First-principles data

| Compound | Symmetry | Theory | Result |
|---|---|---|---|
| lead tetroxide | P2_1/c | r2SCAN | volume of the conventional unit cell 269.5 Å³; number of formula units Z 2 |
| B2 TiPt | - | WC | volume of the conventional unit cell (2 atoms) 31.08 Å³ |
| 1T-titanium disulphide | - | rev-vdW-DF2 | volume of the conventional unit cell 56.43 Å³; number of formula units Z 1 |
| Ge1 Mo1 O8 Y2 | I-4 | AM05 | volume of the conventional unit cell (24 atoms) 283.5 Å³ |
| Ce1 Li3 Sb2 | P-3m1 | r2SCAN | volume of the conventional unit cell 137.0 Å³; number of formula units Z 1; volume per atom 22.84 Å³ |
| TiSn(BO3)2 | R-3 | r2SCAN | volume of the conventional unit cell (hexagonal axes) 333.9 Å³; number of formula units Z 3; volume per atom 11.13 Å³ |
| cubic perovskite barium zirconium oxide | - | MACE-MPA-0 (machine-learned potential) | volume of the conventional unit cell 77.11 Å³; number of formula units Z 1 |
| ScAgSe2 | C2/m | r2SCAN | volume of the conventional unit cell (Z = 4) 379.1 Å³ |
| In3GaSe3S | Cm | HSE06+D3(BJ) | volume of the conventional unit cell (16 atoms) 420.5 Å³ |
| ZnGaAlS3O | P1 | HSE06 | volume of the conventional unit cell (Z = 1) 132.5 Å³; volume per atom 18.93 Å³ |
| Ni4PdAl5 | P4/mmm | r2SCAN | volume of the conventional unit cell 122.4 Å³; number of atoms in the cell 10 |
| N2 Ti1 Zr1 | C2/m | r2SCAN+rVV10 | volume of the conventional unit cell 85.76 Å³; number of atoms in the cell 8 |
| Al1 Au1 Ta2 | Cmm2 | TM | volume of the conventional unit cell (Z = 2) 134.8 Å³ |
| Cs2Tl7F9 | P3 | r2SCAN | volume of the conventional unit cell 428.6 Å³; number of atoms in the cell 18; volume per atom 23.81 Å³ |
| scrutinyite-type tin(IV) oxide | - | CHGNet 0.3.0 (machine-learned potential) | volume of the conventional unit cell (12 atoms) 148.6 Å³; volume per atom 12.38 Å³ |
| Al2 N2 Zr1 | C2/m | HSE06+D3(BJ) | volume of the conventional unit cell 111.4 Å³; number of atoms in the cell 10 |
| In2AlPAs2 | Cm | r2SCAN | volume of the conventional unit cell 306.4 Å³; number of formula units Z 2 |
| neptunium dodecaboride | Fm-3m | HSE06 | volume of the conventional unit cell (Z = 4) 411.2 Å³ |
| Si4Ge2SnC | Cm | LDA | volume of the conventional unit cell 306.9 Å³; number of atoms in the cell 16 |
| YPd4Ag | F-43m | WC | volume of the conventional unit cell (24 atoms) 411.9 Å³ |
| NdB6 | Pm-3m | r2SCAN+D3 | volume of the conventional unit cell 69.65 Å³; number of atoms in the cell 7; volume per atom 9.950 Å³ |
| zinc-blende aluminium antimonide | - | PBE | volume of the conventional unit cell 242.1 Å³; number of atoms in the cell 8 |
| CoGe | Pm-3m | PET-OMat-S (machine-learned potential) | volume of the conventional unit cell (Z = 1) 25.07 Å³; volume per atom 12.53 Å³ |
| Br6 Cs1 Rb1 Sn2 | P4/mmm | LDA | volume of the conventional unit cell 372.1 Å³; number of atoms in the cell 10 |